HSE06 gives a C7H12AgNO3S(100) slab [C2, no. 5] (H-terminated, with C, a half-occupied layer of H, Ag, S and H beneath, from the bulk band edges) a surface electron affinity (EA) of 0.71 eV.